First-principles data

Calculations on half-Heusler lithium zinc arsenide (F-43m) with r2SCAN yield a unit-cell volume of 205.9 Å³ and a number of formula units Z of 4.

With HSE12s, we obtain for TiNb2Ge (Cmcm) a conventional cell volume (Z = 4) of 264.0 Å³.

With PBEsol, we obtain for A15 Nb3Pt (Pm-3n) a conventional cell volume of 134.8 Å³ and a number of formula units Z of 2.

Calculations on monoclinic Ag4Au5Cu (P2/m) with HSEsol yield a unit cell volume of 163.6 Å³ and a number of formula units Z of 1.

With HSE06, we obtain for tetragonal uranium diantimonide (P4/nmm) a unit cell volume (6 atoms) of 165.1 Å³.

Calculations on hexagonal sodium zinc arsenate (P6_3) with r²SCAN+rVV10 yield a unit-cell volume of 569.9 Å³ and a number of formula units Z of 6.

Calculations on Pt5Se9Te (Cm) with rev-vdW-DF2 yield a volume of the conventional unit cell of 630.8 Å³, a number of atoms in the cell of 30 and a volume per atom of 21.03 Å³.

With r²SCAN+rVV10, we obtain for triclinic NaDyCl4 (P-1) a cell volume of 291.1 Å³ and a number of atoms in the cell of 12.

With PBEsol, we obtain for orthorhombic HfSi2O6 (C222) a unit cell volume of 305.1 Å³ and a number of formula units Z of 2.

Calculations on SnPtS2Se2 (Pm) with SevenNet-l3i5+D3(BJ) (machine-learned potential) yield a unit cell volume (Z = 1) of 127.4 Å³.

With MACE-MPA-0+D3(BJ) (machine-learned potential), we obtain for 3R-LaCuO2 a volume of the conventional unit cell (hexagonal axes, Z = 3) of 216.5 Å³.

With r2SCAN, we obtain for cubic Ca2ZnAl (Fm-3m) a cell volume V of 403.8 Å³, a number of atoms in the cell of 16 and a volume per atom of 25.24 Å³.